r²SCAN+D3(BJ)-ATM gives Cu2 Ga1 S4 Tl1 [I$\bar{4}$2m] a unit-cell volume (Z = 2) of 321.6 Å³.
r²SCAN+U predicts that Cl2 F1 Fe1 K1 [P4/mmm] has a unit-cell volume of 103.0 Å³ and a number of atoms in the cell of 5.
DFT (PBE) predicts that CdZn3O4 [R3m] has a unit-cell volume (hexagonal axes) of 324.5 Å³ and a number of formula units Z of 3.
r2SCAN meta-GGA predicts that Ac2 Br1 F5 [P$\bar{3}$m1] has a unit-cell volume (16 atoms) of 301.6 Å³.
SevenNet-l3i5 (machine-learned potential) predicts that Ir1 Li1 [P$\bar{6}$m2] has a unit-cell volume of 27.25 Å³, a number of formula units Z of 1 and a volume per atom of 13.62 Å³.
r2SCAN meta-GGA gives Cu1 Te2 Y1 [P3m1] a unit-cell volume (4 atoms) of 112.8 Å³.
EAM (force field) predicts that Ni5Al3 [Cmmm] has a unit-cell volume (Z = 2) of 178.7 Å³.
r2SCAN meta-GGA predicts that CaSc2Pd2 [P4/mbm] has a unit-cell volume of 211.8 Å³, a number of atoms in the cell of 10 and a volume per atom of 21.18 Å³.
r2SCAN meta-GGA gives CuIr2O6 [P42/mnm] a unit-cell volume (Z = 2) of 186.3 Å³ and a volume per atom of 10.35 Å³.
Stillinger-Weber (force field) predicts that Cd1 Hg1 S2 [R3m] has a unit-cell volume (hexagonal axes) of 299.8 Å³ and a number of formula units Z of 3.
rSCAN predicts that ordered CaS$_{0.5}$Se$_{0.5}$ [R$\bar{3}$m] has a unit-cell volume (hexagonal axes, 12 atoms) of 294.5 Å³.
HSE06 hybrid DFT gives Al3 Co4 Si1 [P4/mmm] (remark: doubtful) a unit-cell volume of 89.10 Å³ and a number of atoms in the cell of 8.
r2SCAN meta-GGA gives IrCo2NiGa4 [R-3m] a unit-cell volume (hexagonal axes) of 299.7 Å³ and a number of atoms in the cell of 24.
Stillinger-Weber (force field) predicts that Cd1 S1 Se1 Zn1 [R3m] has a unit-cell volume (hexagonal axes) of 283.2 Å³, a number of formula units Z of 3 and a volume per atom of 23.60 Å³.
DFT (PBEsol) predicts that Na4Au2PSb [Amm2] has a unit-cell volume of 371.0 Å³ and a number of formula units Z of 2.
Tersoff (force field) predicts that β-cristobalite SiO2 [I-42d] has a unit-cell volume (12 atoms) of 191.2 Å³.
r2SCAN meta-GGA predicts that Cu1 V2 [P2$_{1}$/m] has a unit-cell volume of 75.60 Å³, a number of formula units Z of 2 and a volume per atom of 12.60 Å³.
r²SCAN+rVV10 gives Mg4 S1 Te3 [Pmm2] a unit-cell volume of 242.2 Å³, a number of formula units Z of 1 and a volume per atom of 30.27 Å³.
r2SCAN meta-GGA gives Pt1 Rh1 Sn2 Sr1 [P4/nmm] a unit-cell volume of 225.8 Å³ and a number of atoms in the cell of 10.
r²SCAN+rVV10 gives As1 In2 N1 [P$\bar{4}$m2] a unit-cell volume (Z = 1) of 84.61 Å³.
r2SCAN meta-GGA gives Al3 S6 Y1 [P4/ncc] a unit-cell volume of 913.6 Å³ and a number of atoms in the cell of 40.
r2SCAN meta-GGA predicts that B6 Ti1 V2 [P6/mmm] has a unit-cell volume of 71.91 Å³, a number of atoms in the cell of 9 and a volume per atom of 7.990 Å³.
LAK gives Al4 Ni1 Sn1 [P4/mmm] a unit-cell volume of 113.0 Å³, a number of formula units Z of 1 and a volume per atom of 18.84 Å³.
WC gives Ag2 Cu1 Rh1 [P4mm] a unit-cell volume of 58.82 Å³, a number of atoms in the cell of 4 and a volume per atom of 14.70 Å³.
PBE+D3(BJ) gives ordered In$_{0.75}$Ga$_{0.25}$Te$_{0.5}$Se$_{0.5}$ [P3m1] a unit-cell volume of 247.4 Å³ and a number of atoms in the cell of 8.
r2SCAN meta-GGA predicts that Ba1 In2 Sn3 [P6/mmm] has a unit-cell volume of 188.6 Å³, a number of atoms in the cell of 6 and a volume per atom of 31.43 Å³.
HSE06 hybrid DFT gives CaInSn [P63/mmc] a unit-cell volume (Z = 2) of 163.3 Å³ and a volume per atom of 27.22 Å³.
DFT-LDA gives Se1 Te1 Zr1 [P6$_{3}$mc] a unit-cell volume (Z = 2) of 157.6 Å³.
r2SCAN meta-GGA gives Ga5 Hf1 Rh6 [Cmmm] a unit-cell volume of 339.1 Å³ and a number of formula units Z of 2.
DFT (PBEsol) gives hcp Mg [P63/mmc] a unit-cell volume of 44.94 Å³ and a number of atoms in the cell of 2.
r²SCAN+U predicts that Fe1 Mg30 Nb1 O32 [P4/mmm] has a unit-cell volume of 604.8 Å³ and a number of formula units Z of 1.
BEEF-vdW gives Fe1 O4 S1 [Pnma] a unit-cell volume (Z = 4) of 301.2 Å³.